Simulation summary

[r2SCAN+U] hollandite-type NaMn4O8: volume of the conventional unit cell (26 atoms) = 277.7 Å³
[PBEsol] Sc4 Y1 in I4/mmm: volume of the conventional unit cell = 249.8 Å³, number of formula units Z = 2